Simulation summary

Q: What does rev-vdW-DF2 give for Ta2WS6 (C2/m)?
A: The V/N is 18.8 Å³/atom.

Q: What does r2SCAN give for Al₂InBeAsSe₃S (P1, no. 1)?
A: The V/N is 23.3 Å³/atom.

Task: estimate the r2SCAN result for the Hf-Co-Al compound HfCoAl₂ (Cmcm, no. 63).
Answer: V/N 15.2 Å³/atom

Task: estimate the r2SCAN result for Ga₂Ti₃O₈ (gallium titanium oxide) (P3̄m1, no. 164).
Answer: V/N 13.2 Å³/atom